Task: estimate the Tersoff (force field) result for Si5C3 (P3m1).
Answer: unit cell volume (Z = 1) 97.06 Å³

Task: estimate the r2SCAN+rVV10 result for Na2ZnGeSe4 (I-4).
Answer: unit cell volume 410.6 Å³ and number of formula units Z 2

Task: estimate the SevenNet-l3i5 (machine-learned potential) result for Mn2Co4In5Ga (I4/mmm).
Answer: unit cell volume (24 atoms) 375.4 Å³

Q: What does PET-OMAD-S (machine-learned potential) give for cubic silver(I) oxide?
A: The unit cell volume is 104.5 Å³ and the number of formula units Z is 2.

Task: estimate the r2SCAN+rVV10 result for Te2Se2O3 (P1).
Answer: unit cell volume 1186 Å³ and number of atoms in the cell 56

Q: What does r2SCAN+rVV10 give for Bi2O2(SO3) (P1)?
A: The unit cell volume is 112.5 Å³ and the number of formula units Z is 1.

Task: estimate the DFT (r2SCAN) result for BiIrTe (Pmn2_1).
Answer: unit cell volume (6 atoms) 147.6 Å³

Task: estimate the PBE+D3(BJ) result for Sb4Se3STe2 (Pm).
Answer: unit cell volume (10 atoms) 275.4 Å³